First-principles data

Y2PtAg (P2_1/m, monoclinic)
functional: r2SCAN meta-GGA
interband ε2 (0.5 eV): 65
interband ε2 (0.75 eV): 55
interband ε2 (1 eV): 37
interband ε2 (1.25 eV): 27
interband ε2 (1.5 eV): 18
interband ε2 (2 eV): 9.3